{"compound": "Fe7Ir", "space_group": "P4/mmm, #123", "system": "(101) surface plane, terminated by a half layer of Fe, with 2 Fe and FeIr beneath", "method": "r2SCAN", "surface energy [J/m2]": 2.63}
{"compound": "LiAlSiTe4", "space_group": "I-4, #82", "system": "(121) surface plane", "method": "r2SCAN", "surface energy [J/m2]": 0.45}